Formula	Space group	Theory	Result
SrRh$_{2}$P$_{2}$	#139	r2SCAN	cell volume (Z = 2) 184.6 Å³
GaAl$_{3}$O$_{6}$	#2	r2SCAN	cell volume 192.0 Å³; number of atoms in the cell 20; volume per atom 9.600 Å³
Zn$_{7}$FeTa$_{8}$O$_{28}$	#1	r2SCAN	cell volume 549.1 Å³; number of formula units Z 1; volume per atom 12.48 Å³
MnGa2I2Br6	C2/m	r²SCAN+U+rVV10	cell volume 739.9 Å³; number of formula units Z 2; volume per atom 33.63 Å³